DFT results

PBEsol, for the best-conducting or the mean polarisation gives Mg2PdAg [Fm-3m, No. 225] (wavelength: 633, thickness: 10) (remark: above a zero of ε1 at 7.45 eV that is too damped to count) an E_pl of the lowest plasmon mode (best-conducting or average polarization) of 13.37 eV.